Simulation summary

* AsCeRh (Pnma, #62): revTPSS ΔEf -1.1 eV per atom
* O28RuTa7Zn8 (P1, #1): DFT-HSE06 theoretical energy band gap 2.6 eV